With HSE, we obtain for Tb3In5S12 (space group P21/m) a unit cell volume (Z = 2) of 902.0 Å³.